Calculated properties

Crystal	Space group	Functional	Result
Cr8Al	I4/mmm	PET-OMat-S (machine-learned potential)	conventional cell volume (18 atoms) 213.1 Å³
As1 Br1 Hg1 Zn1	No. 156	GGA-PBE	conventional cell volume (Z = 1) 115.0 Å³; volume per atom 28.76 Å³
O11 P2 W2	No. 166	r²SCAN+U	conventional cell volume (hexagonal axes) 562.0 Å³; number of atoms in the cell 45
In1 P1	No. 136	r²SCAN+rVV10	conventional cell volume (Z = 4) 214.8 Å³
Be1 Te2 Zn1	No. 115	HSE	conventional cell volume 102.2 Å³; number of atoms in the cell 4
scacchite (MnCl2)	-	r²SCAN0	conventional cell volume (hexagonal axes) 217.3 Å³; number of formula units Z 3
ordered CdTe0.5Se0.5	No. 122	HSE	conventional cell volume (16 atoms) 511.8 Å³
Hf3CoBi	P21/m	r²SCAN	conventional cell volume 207.6 Å³; number of atoms in the cell 10; volume per atom 20.76 Å³
Co4 Lu1 V1	No. 216	MACE-MPA-0 (machine-learned potential)	conventional cell volume 324.6 Å³; number of formula units Z 4; volume per atom 13.53 Å³
Al3 Co4 Fe1	No. 229	GGA-PBE	conventional cell volume (16 atoms) 184.8 Å³; volume per atom 11.55 Å³
C4H9NO4Te	No. 7	r²SCAN+D4	conventional cell volume 392.5 Å³; number of atoms in the cell 38
Ba1 Ni2 Rh1	No. 166	r²SCAN	conventional cell volume (hexagonal axes) 247.2 Å³; number of formula units Z 3
Si1 Tc2	No. 11	r²SCAN	conventional cell volume 162.6 Å³; number of formula units Z 4
ordered In0.75Ga0.25P0.25As0.5Sb0.25	No. 6	MACE-MPA-0 (machine-learned potential)	conventional cell volume (8 atoms) 230.9 Å³
Ag1 Cr1 F5	No. 2	r²SCAN+U	conventional cell volume (Z = 1) 92.26 Å³
Al2 Fe9 Ga1	No. 164	HSE03	conventional cell volume (Z = 1) 155.4 Å³; volume per atom 12.95 Å³
Se2 Ta6 Te1	No. 12	r²SCAN+rVV10	conventional cell volume (36 atoms) 722.5 Å³
Fe3 Ge2 Mn1	No. 189	r²SCAN	conventional cell volume (Z = 3) 230.6 Å³
Sr2Sc2(B2O5)(BO3)2	P-1	r²SCAN	conventional cell volume 220.6 Å³; number of atoms in the cell 19
F48 N8 O15 P8 Pd1	No. 8	HSE06+D3	conventional cell volume 2029 Å³; number of atoms in the cell 160; volume per atom 12.68 Å³
La4 P3 S2 Th1	No. 139	r²SCAN	conventional cell volume 527.0 Å³; number of atoms in the cell 20
Mg1 Pd2 Zr1	No. 139	PET-MAD-S 1.6 (machine-learned potential)	conventional cell volume (Z = 2) 138.6 Å³
Hf1 Pb2	No. 11	r²SCAN	conventional cell volume 150.3 Å³; number of formula units Z 2; volume per atom 25.05 Å³
double perovskite Ba2NiMoO6	No. 225	r²SCAN+U	conventional cell volume 525.2 Å³; number of atoms in the cell 40; volume per atom 13.13 Å³